* Pd₂AuSbSn (space group P3m1, no. 156): BLYP conventional cell volume 110.3 Å³, number of atoms in the cell 5
* VBe₃O₄ (space group Pm3̄m, no. 221): revPBE volume of the conventional unit cell 61.28 Å³, number of formula units Z 1, volume per atom 7.660 Å³
* PtPdNb₆ (space group Pm3̄, no. 200): DFT (PBEsol) cell volume (Z = 1) 135.2 Å³
* IrMoSi (space group F4̄3m, no. 216): DFT (r2SCAN) volume of the conventional unit cell (Z = 4) 198.2 Å³
* Ni₃Pt₂Fe₃Mn₂ (space group P4mm, no. 99): MACE-MPA-0 (machine-learned potential) (remark: not the ground state) unit cell volume 129.9 Å³, number of formula units Z 1
* WSi (space group P6̄m2, no. 187): DFT (PBEsol) unit cell volume 29.32 Å³, number of atoms in the cell 2, volume per atom 14.66 Å³
* K₃BrI₂ (space group P3̄m1, no. 164): BLYP cell volume 273.5 Å³, number of atoms in the cell 6
* LaDyAl2O6 (space group R32): DFT (PBEsol) unit cell volume (hexagonal axes, Z = 3) 314.1 Å³